Compound  Space group  Case  Theory  Remark  Result
Ca$_{3}$ZnO$_{4}$  P4/mmm, tetragonal  negative charge carriers (e⁻)  HSE06 + spin-orbit coupling  -  thermopower at 300 K for a doping level of 1e+18 cm⁻³ -375 uV/K; thermopower at 300 K for a doping level of 1e+19 cm⁻³ -188 uV/K; thermopower at 300 K for a doping level of 1e+20 cm⁻³ -56 uV/K
AgZnF$_{3}$  Pm-3m, cubic  holes  r2SCAN + spin-orbit coupling  -  thermopower at 300 K for a doping level of 1e+18 cm⁻³ 728 uV/K; thermopower at 300 K for a doping level of 1e+19 cm⁻³ 530 uV/K; thermopower at 300 K for a doping level of 1e+20 cm⁻³ 332 uV/K; thermopower at 300 K for a doping level of 1e+21 cm⁻³ 135 uV/K
SrSc$_{2}$O$_{4}$  Fd-3m, cubic  holes  r2SCAN + spin-orbit coupling  -  thermopower at 300 K for a doping level of 1e+18 cm⁻³ 728 uV/K; thermopower at 300 K for a doping level of 1e+19 cm⁻³ 530 uV/K; thermopower at 300 K for a doping level of 1e+20 cm⁻³ 334 uV/K; thermopower at 300 K for a doping level of 1e+21 cm⁻³ 154 uV/K
YAlS$_{3}$  Pnma, orthorhombic  holes  r2SCAN + spin-orbit coupling  -  thermopower at 300 K for a doping level of 1e+18 cm⁻³ 486 uV/K; thermopower at 300 K for a doping level of 1e+19 cm⁻³ 293 uV/K; thermopower at 300 K for a doping level of 1e+20 cm⁻³ 136 uV/K; thermopower at 300 K for a doping level of 1e+21 cm⁻³ 51 uV/K
Rb6Si2O7  P21/c  holes  HSE06 + spin-orbit coupling  -  thermopower at 300 K for a doping level of 1e+18 cm⁻³ 670 uV/K; thermopower at 300 K for a doping level of 1e+19 cm⁻³ 472 uV/K; thermopower at 300 K for a doping level of 1e+20 cm⁻³ 276 uV/K; thermopower at 300 K for a doping level of 1e+21 cm⁻³ 93 uV/K
AgCdInS$_{3}$  Cm, monoclinic  holes  HSE06 + spin-orbit coupling  -  thermopower at 300 K for a doping level of 1e+18 cm⁻³ 582 uV/K; thermopower at 300 K for a doping level of 1e+19 cm⁻³ 384 uV/K; thermopower at 300 K for a doping level of 1e+20 cm⁻³ 186 uV/K; thermopower at 300 K for a doping level of 1e+21 cm⁻³ 34 uV/K
NH$_{4}$LiBeF$_{4}$  Pna2$_{1}$, orthorhombic  negative charge carriers (e⁻)  r2SCAN + spin-orbit coupling  -  thermopower at 300 K for a doping level of 1e+18 cm⁻³ -438 uV/K; thermopower at 300 K for a doping level of 1e+19 cm⁻³ -244 uV/K; thermopower at 300 K for a doping level of 1e+20 cm⁻³ -85 uV/K
Ta$_{2}$Ni$_{3}$S$_{8}$  Pbam, orthorhombic  negative charge carriers (e⁻)  HSE06 + spin-orbit coupling  -  thermopower at 300 K for a doping level of 1e+18 cm⁻³ -543 uV/K; thermopower at 300 K for a doping level of 1e+19 cm⁻³ -348 uV/K; thermopower at 300 K for a doping level of 1e+20 cm⁻³ -172 uV/K; thermopower at 300 K for a doping level of 1e+21 cm⁻³ -35 uV/K
SrZrTeO$_{6}$  P-31c, trigonal  negative charge carriers (e⁻)  HSE06 + spin-orbit coupling  -  thermopower at 300 K for a doping level of 1e+18 cm⁻³ -489 uV/K; thermopower at 300 K for a doping level of 1e+19 cm⁻³ -296 uV/K; thermopower at 300 K for a doping level of 1e+20 cm⁻³ -136 uV/K; thermopower at 300 K for a doping level of 1e+21 cm⁻³ -37 uV/K
ScB3O6  C2  electrons  HSE06 + spin-orbit coupling  -  thermopower at 300 K for a doping level of 1e+18 cm⁻³ -648 uV/K; thermopower at 300 K for a doping level of 1e+19 cm⁻³ -449 uV/K; thermopower at 300 K for a doping level of 1e+20 cm⁻³ -254 uV/K; thermopower at 300 K for a doping level of 1e+21 cm⁻³ -75 uV/K
MgP$_{4}$  P2$_{1}$/c, monoclinic  holes  HSE06 + spin-orbit coupling  -  thermopower at 300 K for a doping level of 1e+18 cm⁻³ 441 uV/K; thermopower at 300 K for a doping level of 1e+19 cm⁻³ 258 uV/K; thermopower at 300 K for a doping level of 1e+20 cm⁻³ 151 uV/K; thermopower at 300 K for a doping level of 1e+21 cm⁻³ 54 uV/K
Y2O2(CN2)  P63/mmc  holes  r2SCAN + spin-orbit coupling  -  thermopower at 300 K for a doping level of 1e+18 cm⁻³ 732 uV/K; thermopower at 300 K for a doping level of 1e+19 cm⁻³ 534 uV/K; thermopower at 300 K for a doping level of 1e+20 cm⁻³ 336 uV/K; thermopower at 300 K for a doping level of 1e+21 cm⁻³ 144 uV/K
Sc$_{2}$Te$_{3}$  P-31c, trigonal  negative charge carriers (e⁻)  HSE06 + spin-orbit coupling  -  thermopower at 300 K for a doping level of 1e+18 cm⁻³ -644 uV/K; thermopower at 300 K for a doping level of 1e+19 cm⁻³ -447 uV/K; thermopower at 300 K for a doping level of 1e+20 cm⁻³ -253 uV/K; thermopower at 300 K for a doping level of 1e+21 cm⁻³ -69 uV/K
GaNbO4  I-4  holes  r2SCAN + spin-orbit coupling  The holes are so heavy that they may hop rather than move in bands, which the calculation assumes  thermopower at 300 K for a doping level of 1e+18 cm⁻³ 842 uV/K; thermopower at 300 K for a doping level of 1e+19 cm⁻³ 643 uV/K; thermopower at 300 K for a doping level of 1e+20 cm⁻³ 445 uV/K; thermopower at 300 K for a doping level of 1e+21 cm⁻³ 246 uV/K
Au2O3  Fdd2  electrons  HSE06 + spin-orbit coupling  -  thermopower at 300 K for a doping level of 1e+18 cm⁻³ -558 uV/K; thermopower at 300 K for a doping level of 1e+19 cm⁻³ -362 uV/K; thermopower at 300 K for a doping level of 1e+20 cm⁻³ -184 uV/K; thermopower at 300 K for a doping level of 1e+21 cm⁻³ -70 uV/K
OI-HfO$_{2}$  -  holes  r2SCAN + spin-orbit coupling  -  thermopower at 300 K for a doping level of 1e+18 cm⁻³ 714 uV/K; thermopower at 300 K for a doping level of 1e+19 cm⁻³ 516 uV/K; thermopower at 300 K for a doping level of 1e+20 cm⁻³ 320 uV/K; thermopower at 300 K for a doping level of 1e+21 cm⁻³ 138 uV/K